Compound  Functional  Remark  Static dielectric constant
a-In₂₁.₁Sn₁₁.₁Ga₃.₄Zn₂.₇O₆₁.₇  r2SCAN meta-GGA  a learned potential made the glass  15.572
a-Si₂₂.₉Zr₅.₈Y₅.₅O₆₅.₈  r2SCAN meta-GGA  a learned potential made the glass  8.31
a-Si₂₀Zr₆.₄B₅.₄P₂O₆₆.₁  r2SCAN meta-GGA  a learned potential made the glass  5.52
a-Hf₂₂.₇Al₉.₈Zr₂.₄O₆₅  r2SCAN meta-GGA  a learned potential made the glass  17.546